Q: What does DFT-r2SCAN give for PdAuO₂ (C2/m, no. 12)?
A: The αs (opaque sample) is 61 %, the visible light transmittance of a 10 nm film is 43 %, the hyperbolic spectral bandwidth Δ(ħω) is 0.00 eV and the avg. Im ε_inter for λ from 800 to 2500 nm is 14.

Task: estimate the DFT-r2SCAN result for HfTiAs (I4/mmm, no. 139).
Answer: free-carrier plasma energy without interband screening 3.81 eV, smallest eigenvalue of the unscreened plasma frequency tensor 2.19 eV, lowest plasmon energy ħω_pl 19.48 eV, negative of the ratio of the real to the imaginary part of the permittivity at 633 nm 0.06, αs (opaque sample) 44 % and visible light transmittance of a 10 nm film 26 %

Task: estimate the DFT-r2SCAN result for SrPb₂O₂Se (P2₁/m, no. 11) (evaluated at temperature T = 300 K).
Answer: lattice thermal conductivity κL of an individual 100 nm crystallite along the a axis 0.62 W/m·K, lattice thermal conductivity κL of an individual 100 nm crystallite along the b axis 1.9 W/m·K and lattice thermal conductivity along the c axis within a single 100 nm grain 0.72 W/m·K

Task: estimate the DFT-r2SCAN result for ThPu₂N₄ (Cmcm, no. 63).
Answer: theoretical energy gap Eg in the insulating spin channel 1.34 eV

Q: What does DFT-r2SCAN give for Y₆As₃PS₂ (C2/m, no. 12)?
A: The CIELAB lightness L* is 57, the colour parameter a* is -1, the CIELAB yellow-blue coordinate b* is -8 and the colour coordinate C* (CIELAB) is 8.

Task: estimate the DFT-r2SCAN result for FePdPt6 (P4/mmm).
Answer: bulk modulus 247 GPa

Task: estimate the r²SCAN+rVV10 result for amorphous Ta₂₂Ge₅Ti₂.₇O₇₀.₃ (remark: a learned potential made the glass).
Answer: site-averaged Ge Born charge 4.07 e, site-averaged O Born charge -2.42 e, site-averaged Ta Born charge 6.23 e and site-averaged Ti Born charge 4.82 e

Q: What does r²SCAN+rVV10 give for K4SnS4 (P42/nmc)?
A: The ΔEf is -1.24 eV atom⁻¹.

Task: estimate the DFT-r2SCAN result for Zr₂CN (C2/c, no. 15).
Answer: PDOS(EF) of zirconium 4d orbitals per eV per atom of Zr 0.31, PDOS(EF) of carbon 2p orbitals per eV per atom of C 0.10 and PDOS(EF) of nitrogen 2p orbitals per eV per atom of N 0.098

Q: What does DFT-r2SCAN give for a substitutionally disordered alloy of MnIr₁₋ₓPdₓ (x = 0.75) (P4/mmm, no. 123)?
A: The ΔEf is -0.51 eV atom⁻¹.

Q: What does BEEF-vdW give for a V(Si)⁰ center in Ba₃Cu₃Si₂ (R3̄m, no. 166) (simulation box of 32 atoms)?
A: The near-Fermi-level density of states (DOS, window half-width ≈ 0.4 eV) is 0.519 states/eV per atom.

Q: What does MACE-MPA-0 (machine-learned potential) give for V3N (P6322)?
A: The ΔEf is -0.68 eV atom⁻¹.